| crystal | space group | functional | remark | result |
|---|---|---|---|---|
| ScInCO | R-3m | r2SCAN | - | lowest optical phonon at the zone centre (negative if imaginary) 71.34 cm⁻¹ |
| triclinic MgCd4Te2Se3 | P1 | r2SCAN | doubtful: it includes the strain energy of another functional's geometry | formation energy -0.79 eV/atom |